| Compound | Space group | Theory | Remark | Adsorption energy ΔE_S calculated with HSE06+D4 [eV] |
|---|---|---|---|---|
| intermetallic MgCuGa(001) surface | Amm2 | the study of adsorption in HSE06+D4 (starting from r2SCAN's structures) | on one of two sides that nearly tie | -2.00 |